First-principles data

r2SCAN+rVV10 predicts that Y3AlSe2 [Immm] has a reflectance (450 nm) of 37 %, a reflectance (550 nm) of 41 %, a reflectance (633 nm) of 43 % and a reflectance (650 nm) of 44 %.

r²SCAN predicts that La3Ru2Cu2Ge4 [Immm] has a reflectance (450 nm) of 42 %, a reflectance (550 nm) of 46 %, a reflectance (633 nm) of 48 % and a reflectance (650 nm) of 47 %.

r²SCAN gives Ni3PtAl4 [P4/mmm, tetragonal] a reflectance (450 nm) of 50 %, a reflectance (550 nm) of 37 %, a reflectance (633 nm) of 36 % and a reflectance (650 nm) of 39 %.

r²SCAN gives Zr3Cu3Al2 [P-62m, hexagonal] a reflectance (450 nm) of 50 %, a reflectance (550 nm) of 55 %, a reflectance (633 nm) of 50 % and a reflectance (650 nm) of 49 %.

r²SCAN gives AcMgZn2In [I-4m2, tetragonal] a reflectance (450 nm) of 55 %, a reflectance (550 nm) of 55 %, a reflectance (633 nm) of 54 % and a reflectance (650 nm) of 54 %.

r²SCAN predicts that Mn2FeGe [P4/mmm, tetragonal] has a reflectance (450 nm) of 51 %, a reflectance (550 nm) of 57 %, a reflectance (633 nm) of 57 % and a reflectance (650 nm) of 57 %.

r²SCAN gives YMg3Au2 [Pmc21] a reflectance (450 nm) of 67 %, a reflectance (550 nm) of 67 %, a reflectance (633 nm) of 67 % and a reflectance (650 nm) of 67 %.

r²SCAN gives Y4C2TeSe [P-6m2] a reflectance (450 nm) of 30 %, a reflectance (550 nm) of 35 %, a reflectance (633 nm) of 34 % and a reflectance (650 nm) of 34 %.

r²SCAN predicts that Ca2Mg3Au2Al [Cm, monoclinic] has a reflectance (450 nm) of 62 %, a reflectance (550 nm) of 60 %, a reflectance (633 nm) of 62 % and a reflectance (650 nm) of 63 %.

r²SCAN predicts that Sc2AsS [R-3m, rhombohedral] has a reflectance (450 nm) of 30 %, a reflectance (550 nm) of 28 %, a reflectance (633 nm) of 25 % and a reflectance (650 nm) of 24 %.

r²SCAN predicts that HfPdAgIn [F-43m] has a reflectance (450 nm) of 37 %, a reflectance (550 nm) of 39 %, a reflectance (633 nm) of 52 % and a reflectance (650 nm) of 54 %.

r²SCAN gives ScMoGa [Imma, orthorhombic] a reflectance (450 nm) of 53 %, a reflectance (550 nm) of 55 %, a reflectance (633 nm) of 53 % and a reflectance (650 nm) of 54 %.